| Formula | Symmetry | experimental value | Theory | Remark | Result |
|---|---|---|---|---|---|
| Ca3Ni2Ge3 | Cmcm, #63 | - | r²SCAN | - | density 4.78 g/cm^3; energy relative to competing phases 35 meV atom⁻¹; cohesive energy 3.99 eV atom⁻¹; DOS(EF) 0.63 per eV per atom |
| MnCrF6 | R-3, #148 | - | r²SCAN | - | density 3.852 g/cm^3; mean nearest-neighbor separation 1.906 Å; c 13.37 Å; mean bond length between the Mn site and its 6 nearest neighbours 1.940 Å |
| Nd4C3O4 | P2/m, #10 | - | r²SCAN | - | density 6.19 g/cm^3; energy relative to competing phases 82 meV atom⁻¹ |
| Ti2SiO6 | Pnma, #62 | - | r²SCAN | - | density 3.72 g/cm^3; energy relative to competing phases 70 meV atom⁻¹; cohesive energy 6.61 eV atom⁻¹ |
| HfTa2B2C2 | P-6m2, #187 | - | r²SCAN | - | density 13.15 g/cm^3; energy relative to competing phases 24 meV atom⁻¹; cohesive energy 7.96 eV atom⁻¹; DOS(EF) 0.14 per eV per atom |
| Tb2MgNi9Zn3B3 | P6/mmm, #191 | - | r²SCAN | - | density 8.17 g/cm^3; energy relative to competing phases -46 meV atom⁻¹; DOS(EF) 0.35 per eV per atom |
| SrCuS2O6 | P-1, #2 | - | r²SCAN | - | density 3.73 g/cm^3; energy relative to competing phases 70 meV atom⁻¹; cohesive energy 4.64 eV atom⁻¹ |
| Zn2CdMg4STe6 | Cm, #8 | - | r²SCAN | - | density 4.404 g/cm^3; mean nearest-neighbor separation 2.637 Å; a-axis lattice constant 14.74 Å; unit-cell edge length b 4.421 Å; c 13.22 Å; β (conventional cell) 95.37 degrees |
| SrLa5Ni2N6 | P4mm | - | r²SCAN | - | density 6.59 g/cm^3; energy relative to competing phases 21 meV atom⁻¹; cohesive energy 5.47 eV atom⁻¹; DOS(EF) 0.37 per eV per atom |
| ZrMo3N3 | P4mm, #99 | - | r²SCAN | - | density 8.60 g/cm^3; cohesive energy 6.03 eV atom⁻¹; DOS(EF) 0.614 per eV per atom |
| Co2Pt | I4/mmm | - | r²SCAN | - | density 13.9 g/cm^3 |
| ordered MgSe0.2S0.8 | I4/mmm, #139 | - | r²SCAN | - | density 3.00 g/cm^3; energy relative to competing phases 13 meV atom⁻¹; cohesive energy 3.91 eV atom⁻¹ |
| 2H-WTe2 | - | WTe2 (orthorhombic, Pmn21): density 9.43 g/cm³ (298 K) | r²SCAN+D4 | - | density 9.38 g/cm^3; energy relative to competing phases 31 meV atom⁻¹ |
| dhcp La | P63/mmc, #194 | density 6.17 g/cm³ (hexagonal close-packed, 293 K), cohesive energy 4.47 eV per atom (0 K) | r²SCAN+rVV10 | - | density 6.40 g/cm^3; energy relative to competing phases 0 meV atom⁻¹; cohesive energy 4.23 eV atom⁻¹ |
| Ti2CuPdAl2 | C2/m, #12 | - | r²SCAN | - | density 5.861 g/cm^3; mean nearest-neighbor separation 2.633 Å; a-axis lattice constant 8.568 Å; unit-cell edge length b 5.121 Å; c 5.073 Å; β (conventional cell) 125.5 degrees |
| glassy Se0.38Te0.33As0.29 | - | - | r²SCAN+rVV10 | a learned potential made the glass | density 4.94 g/cm^3 |
| Mn2MoF7 | Cc | - | r²SCAN+U | - | density 4.16 g/cm^3; energy relative to competing phases 57 meV atom⁻¹ |
| shandite-type Rh3Sn2S2 | - | density 8.243 g/cm³ (trigonal, X-ray density) | r²SCAN+rVV10 | - | density 8.26 g/cm^3; cohesive energy 4.94 eV atom⁻¹; DOS(EF) 0.538 per eV per atom |
| glassy arsenic-tellurium (40 at.% As and 60 at.% Te) | - | - | r²SCAN+rVV10 | a learned potential made the glass | density 5.37 g/cm^3 |
| RbLiO | P4/nmm, #129 | - | GGA-PBEsol | - | density 3.598 g/cm^3; mean nearest-neighbor separation 2.281 Å; a-axis lattice constant 3.505 Å; mean bond length between the Rb site and its 8 nearest neighbours 2.843 Å |
| Nb5Cr4 | I4/mmm | - | r²SCAN | - | density 8.246 g/cm^3; mean nearest-neighbor separation 2.625 Å; a-axis lattice constant 9.370 Å; c 3.085 Å; mean bond length between the Nb site and its 14 nearest neighbours 2.892 Å |
| Na2HgSiTe4 | I-42m, #121 | - | r²SCAN | - | density 5.40 g/cm^3; energy relative to competing phases 37 meV atom⁻¹; cohesive energy 2.57 eV atom⁻¹ |
| NaNi3O6 | C2/m | - | r²SCAN | - | density 4.27 g/cm^3; energy relative to competing phases -11 meV atom⁻¹; cohesive energy 4.39 eV atom⁻¹ |
| Lu6RuO12 | R-3, #148 | - | r²SCAN | - | density 9.31 g/cm^3 |